First-principles data

According to DFT (r2SCAN), ZrTi2Fe9 (space group R-3m, #166) has a slope of ln(magnetic moment) vs. ln(volume) of 0.94 and a hydrostatic bulk modulus of 154 GPa.

According to DFT (r2SCAN), Sc2HfCo3 (space group P4/mmm, #123) has a slope of ln(magnetic moment) vs. ln(volume) of 1.85 and a hydrostatic bulk modulus of 118 GPa.

According to r2SCAN+rVV10, BaIrB (space group P4/nmm) has a slope of ln(magnetic moment) vs. ln(volume) of -0.83 and a hydrostatic bulk modulus of 39.6 GPa.

At the DFT (r2SCAN) level, In6ReO12 (space group R-3) shows a slope of ln(magnetic moment) vs. ln(volume) of -0.02 and a hydrostatic bulk modulus of 170 GPa.

According to DFT (r2SCAN), YTiCo2 (space group P4/mmm, #123) has a slope of ln(magnetic moment) vs. ln(volume) of 1.63 and a hydrostatic bulk modulus of 105 GPa.

According to DFT (r2SCAN), Y5Zn2Te (space group I4/mcm, #140) has a slope of ln(magnetic moment) vs. ln(volume) of 1.47 and a hydrostatic bulk modulus of 56.1 GPa.

According to DFT (r2SCAN), Fe6CN (space group R-3, #148) has a slope of ln(magnetic moment) vs. ln(volume) of 1.03 and a hydrostatic bulk modulus of 172 GPa.

At the DFT (r2SCAN) level, Mn5Co (space group Cmmm, #65) shows a slope of ln(magnetic moment) vs. ln(volume) of 0.68 and a hydrostatic bulk modulus of 93.5 GPa.

According to DFT (r2SCAN), ScCo6P4 (space group P-6m2) has a slope of ln(magnetic moment) vs. ln(volume) of 2.38 and a hydrostatic bulk modulus of 216 GPa.

At the DFT (r2SCAN) level, TaMnRuAl (space group F-43m, #216) shows a slope of ln(magnetic moment) vs. ln(volume) of 3.88 and a hydrostatic bulk modulus of 215 GPa.

At the DFT (r2SCAN) level, GdTaO4 (space group I41/a, #88) shows a slope of ln(magnetic moment) vs. ln(volume) of 0.02 and a hydrostatic bulk modulus of 134 GPa.

According to DFT (r2SCAN), WMn3B4 (space group Pm) has a slope of ln(magnetic moment) vs. ln(volume) of 1.30 and a hydrostatic bulk modulus of 251 GPa.